With r²SCAN, we obtain for Na3Rh3GeO8 (R-3m) an electron mass (in the ab plane) of 0.72 m_e and an electron mass (along c) of 1.9 m_e.
Calculations on the Ba-In-Bi compound Ba3In4Bi4 (Immm) with r2SCAN+rVV10 yield a volume of 35.1 Å³ per atom.
Calculations on cesium cobalt rhenium oxide (Cs2CoReO6) (P1) with r2SCAN+U yield a bulk modulus of 18 GPa.
Calculations on gadolinium zirconium oxide (Gd2ZrO5) (Cmcm) with HSE06 yield a volume of 16.1 Å³ per atom.